| Compound | Symmetry | Theory | Result |
|---|---|---|---|
| MnZn<sub>3</sub> | #123 | PBEsol | unit-cell volume (4 atoms) 52.29 Å³; volume per atom 13.07 Å³ |
| monoclinic NaNiO<sub>2</sub> | - | HSE06 | conventional cell volume (8 atoms) 78.32 Å³; volume per atom 9.790 Å³ |
| Mo | Im-3m | PW91 | conventional cell volume 31.70 Å³; number of atoms in the cell 2 |
| Ga3As2Sb | Cmc21 | PBEsol | unit cell volume 588.5 Å³; number of formula units Z 4; volume per atom 24.52 Å³ |
| ScZrP<sub>2</sub> | #166 | PET-OMAD-S (machine-learned potential) | volume of the conventional unit cell (hexagonal axes, Z = 3) 214.9 Å³ |
| In<sub>3</sub>Ga<sub>4</sub>N<sub>2</sub>As<sub>5</sub> | #160 | r2SCAN | volume of the unit cell (hexagonal axes, 42 atoms) 904.2 Å³ |
| FeS | #194 | CHGNet 0.3.0 (machine-learned potential) | volume of the conventional unit cell (Z = 2) 48.33 Å³ |
| Mo<sub>2</sub>S<sub>3</sub> | #11 | SOGGA11 | unit cell volume 159.8 Å³; number of formula units Z 2 |